First-principles data

HSE06 run on rhombohedral Pb₅Sn₂S₅Se₂ (R3m) finished: theoretical smallest direct gap = 0.443 eV
RS-DDH run on hexagonal BaAl₂Ga₂O₇ (barium aluminum gallium oxide) (P6₃/m), under 6 GPa pressure finished: theoretical smallest direct gap = 7.341 eV